Calculated properties

TiSn intermetallic in P6₃/mmc by HISS → volume of the unit cell (Z = 2) 87.58 Å³
cobalt nickel beryllium silicide (CoNiBeSi) in R-3m by r2SCAN → volume of the unit cell (hexagonal axes, Z = 6) 232.3 Å³, volume per atom 9.680 Å³
potassium copper manganese chloride (K₂CuMnCl₆) in Cmc2₁ by r²SCAN+U+rVV10 → volume of the unit cell 928.8 Å³, number of atoms in the cell 40
Mg₄HgPbSe₄Te₂ in Cm by r2SCAN → volume of the unit cell 735.9 Å³, number of formula units Z 2
InAl₂BSb₄ in R3m by r2SCAN → volume of the unit cell (hexagonal axes) 673.8 Å³, number of atoms in the cell 24
Sc₆Ni₇Ga₁₆ intermetallic in Fm-3m by PBE → volume of the unit cell (116 atoms) 1791 Å³, volume per atom 15.44 Å³
Co2Pt3PdNi2 in Pmm2 by EAM (force field) → volume of the unit cell 102.4 Å³, number of formula units Z 1
NiFe₂SiO₆ in P-1 by r²SCAN+U → volume of the unit cell (20 atoms) 209.4 Å³
ScAs₅O₁₄ in Pnma by r2SCAN → volume of the unit cell 1090 Å³, number of atoms in the cell 80, volume per atom 13.63 Å³
Heusler ScCu₂In in Fm-3m by r2SCAN → volume of the unit cell 257.4 Å³, number of atoms in the cell 16
scandium oxide (Sc₆O₅) in C2/m by r2SCAN → volume of the unit cell (Z = 2) 266.0 Å³, volume per atom 12.09 Å³
Na₂GeS₃ in Cc by r²SCAN+rVV10 → volume of the unit cell 582.7 Å³, number of formula units Z 4
copper hafnium sulfide (Cu₂HfS₃) in P2₁/m by PET-MAD-S 1.6+D3(BJ) (machine-learned potential) → volume of the unit cell 222.3 Å³, number of formula units Z 2
GaAl₂NP₂ in Imm2 by MACE-MPA-0 (machine-learned potential) → volume of the unit cell (12 atoms) 205.0 Å³
RaSeS in P2₁/m by r²SCAN+rVV10 → volume of the unit cell (6 atoms) 191.9 Å³
AlB2-type VB2 in P6/mmm by PET-OMat-S (machine-learned potential) → volume of the unit cell (3 atoms) 23.59 Å³